First-principles data

When SnPtS4 [Pma2] is calculated with PET-OMat-S (machine-learned potential), the bulk modulus B0 is 43 GPa.
We ran r2SCAN on Ca3Pd8Au [R3m] and found that its bulk modulus B0 is 109 GPa.
When ordered Mg0.25Zn0.75ZrBi [I4mm] is calculated with PBEsol, the bulk modulus B0 is 71 GPa.
We ran r2SCAN on ordered Zr2.5Ti0.5In2 [P4/mmm] and found that its bulk modulus B0 is 100 GPa.
We ran r2SCAN on TaNi6Al [P4/mmm] and found that its bulk modulus B0 is 222 GPa.
We ran r²SCAN+rVV10 on AgAlSiTe4 [I-4] and found that its bulk modulus B0 is 35 GPa.
We ran r2SCAN on Ca3Si2P4 [P21/c] and found that its bulk modulus B0 is 62 GPa.
When YNiAl4 [Cmcm] is calculated with r2SCAN, the bulk modulus B0 is 100 GPa.
When Ta3Ru [Immm] is calculated with r2SCAN, the bulk modulus B0 is 238 GPa.
We ran PET-OMAD-S (machine-learned potential) on Sc2C3N6 [C2/m] and found that its bulk modulus B0 is 120 GPa.
We ran r2SCAN on KTaF6 [P42/mcm] and found that its bulk modulus B0 is 22 GPa.
We ran PBEsol on PtSn2 [Pnnm] and found that its bulk modulus B0 is 80 GPa.